Calculated properties

Task: estimate the PET-OMat-S (machine-learned potential) result for auricupride (AuCu3).
Answer: volume of the conventional unit cell 53.53 Å³, number of formula units Z 1 and volume per atom 13.38 Å³

Task: estimate the PET-MAD-S 1.6 (machine-learned potential) result for Ga2AlHf6N3 in C2/m.
Answer: volume of the conventional unit cell (Z = 2) 373.3 Å³ and volume per atom 15.55 Å³

Task: estimate the r2SCAN result for ordered PtSn0.5Si0.5 in Pmmn.
Answer: volume of the conventional unit cell 143.7 Å³, number of atoms in the cell 8 and volume per atom 17.96 Å³

Q: What does PBE+U give for V5K4O12 in P-3m1?
A: The volume of the conventional unit cell is 262.5 Å³, the number of formula units Z is 1 and the volume per atom is 12.50 Å³.

Task: estimate the r2SCAN+U result for Ni2Rb2F9 in Pm-3m.
Answer: volume of the conventional unit cell (26 atoms) 418.3 Å³